orthorhombic InS by LDA -> volume of the unit cell (Z = 4) 176.8 Å³, volume per atom 22.10 Å³
trigonal Ba$_2$TiNbS$_6$ (P$\bar{3}$m1) by GGA-PBEsol -> cell volume (Z = 1) 223.8 Å³
rhombohedral HfSn$_3$S$_8$ (R$\bar{3}$m) by PET-OMat-S (machine-learned potential) -> unit-cell volume (hexagonal axes) 870.1 Å³, number of atoms in the cell 36, volume per atom 24.17 Å³
orthorhombic SnP$_2$S (Pmn2$_1$) by optB86b-vdW -> cell volume V 170.4 Å³, number of formula units Z 2
cubic LiGa$_3$ (Pm$\bar{3}$m) by PET-OMat-S (machine-learned potential) -> conventional cell volume (Z = 1) 67.67 Å³
hexagonal LiSe (P6$_3$/mmc) by GGA-PBEsol -> unit cell volume (8 atoms) 150.0 Å³
tetragonal SrMgHfPt$_2$ (I$\bar{4}$m2) by PET-OMAD-S (machine-learned potential) -> cell volume V (Z = 2) 219.3 Å³
cubic ordered ThAs$_{0.75}$P$_{0.25}$ (Im$\bar{3}$m) by PET-MAD-S 1.6 (machine-learned potential) -> conventional cell volume 378.9 Å³, number of atoms in the cell 16
cubic Zn$_4$STe$_3$ (P$\bar{4}$3m) by PET-OMat-S (machine-learned potential) -> cell volume 216.5 Å³, number of formula units Z 1, volume per atom 27.06 Å³
tetragonal Ni$_5$SnAs (P4/mmm) by r²SCAN -> cell volume (Z = 1) 89.53 Å³
orthorhombic MnIrO$_4$ (Cmmm) by r²SCAN -> unit cell volume 120.6 Å³, number of atoms in the cell 12
trigonal GeGaSbSe (P3m1) by rVV10 -> unit cell volume 112.5 Å³, number of atoms in the cell 4
Heusler MnNi2Sb (Fm-3m) by LDA -> conventional cell volume 208.1 Å³, number of atoms in the cell 16
monoclinic C$_{12}$H$_{14}$CoF$_2$N$_2$O$_8$ (C2/m) by r²SCAN+rVV10 -> unit cell volume 710.6 Å³, number of formula units Z 2, volume per atom 9.110 Å³
LiGaS2 (P-3m1) by GGA-PBE -> unit cell volume (4 atoms) 67.33 Å³
hexagonal YScCTe (P6$_3$mc) by r²SCAN+rVV10+SOC -> unit-cell volume (8 atoms) 161.2 Å³